DFT results

r²SCAN predicts that Ni2RhGa [P4/mmm] has a K_0 of 204 GPa.
r2SCAN+rVV10 predicts that K4Y3SbSe8 [R-3m] has a mean onsite force constant of the potassium atoms of 37 N/m, a mean onsite force constant of the yttrium atoms of 116 N/m, a mean onsite force constant of the antimony atoms of 86 N/m and a mean onsite force constant of the selenium atoms of 84 N/m.
r2SCAN+rVV10 and r2SCAN gives Bi2OSe2 [Cmc21] a stiffness coefficient c44 of 22.0 GPa, a stiffness coefficient c55 of 25.4 GPa and a stiffness coefficient c66 of 31.4 GPa.
r2SCAN+rVV10 gives Ca2Zn2I [P63/mmc, #194] a ρλ product along the least favorable axis of 252 ×10⁻¹⁶ Ω m².
r²SCAN predicts that Cr3Co5 [Cmmm, #65] has a free-carrier plasma frequency of 2.94 eV, a Fermi-surface rms average of v_F of 2.56 ×10⁵ m/s, a figure of merit ρ_0λ of 18.4 ×10⁻¹⁶ Ω m², a lowest Drude plasma frequency of 2.58 eV, a ħω_p (max) of 3.28 eV and a resistivity–mean free path product along the best axis of 14.8 ×10⁻¹⁶ Ω m².
HSE06 with spin–orbit coupling gives ZnxCd1−xTe (x = 0.3125)/MgSe1−xTex (x = 0.75), strained to CdTe (001) a conduction band step from Zn0.3125Cd0.6875Te to MgSe0.25Te0.75 of 0.663 eV, a valence band step from MgSe0.25Te0.75 to Zn0.3125Cd0.6875Te of 0.739 eV, a calculated E_g(Zn0.3125Cd0.6875Te) of 1.288 eV and a calculated E_g(MgSe0.25Te0.75) of 2.689 eV.
r2SCAN with HSE06 band edges gives Cl at the O position in Ca2Ge7O16 [P-4b2, #117] (8i site at (0.07, 0.86, 0.34)) a (−1/+1) defect level above the top of the valence band of 4.13 eV.
r²SCAN predicts that SrCuAs2 [Cmcm, #63] has a reflectance at a wavelength of 450 nm of 35 %, a reflectance at a wavelength of 550 nm of 40 %, a reflectance at a wavelength of 633 nm of 49 % and a reflectance at a wavelength of 650 nm of 51 %.
r²SCAN gives Ti3NTe [Cmcm, #63] a net spin magnetisation including spin-orbit coupling of 0.38 μB per formula unit.
r2SCAN+rVV10 predicts that Ba3SiO [Imma, #74] has an average electron effective mass of 0.34 m₀.
r²SCAN gives Ta2Au [P42/mnm, #136] a mean atomic volume of 17.5 Å^3/atom.
GGA-PBEsol gives SnGe2Si2C [Cm, #8] a mean atomic volume of 18.9 Å^3/atom.
r2SCAN+U shifted to the HSE06 gap gives CsNiO2 [C2/m] a calculated blueshift of the absorption onset from the bandgap of 0.03 eV, a direct absorption edge (α = 10 μm⁻¹) of 3.11 eV, a direct contribution to the absorption coefficient at 589 nm of 0.00 per μm and an ideal solar cell efficiency for a 0.5 μm thick absorber with direct absorption only of 4.3 %.
SCAN predicts that Fe at the Si position in ZnIn2SiO6 [R-3, #148] (sublattice concentration 1/4) has a net spin magnetic moment per cell of 2 μ_B and a largest on-site spin moment of 1.705 μ_B.
HSE gives Mg at the La position in monoclinic lanthanum tantalate [P21/c, #14] a (+1/+2) defect level above the top of the valence band of 0.84 eV, a (+1/+2) defect level below the bottom of the conduction band of 4.19 eV, a (−1/+1) defect level above the top of the valence band of 1.09 eV and a (−1/+1) defect level below the bottom of the conduction band of 3.93 eV.
r²SCAN gives LaAu2Zn4 [P42/mnm, #136] an average QTAIM charge of La of 1.61 e, an average QTAIM charge of Au of -1.22 e and an average QTAIM charge of Zn of 0.21 e.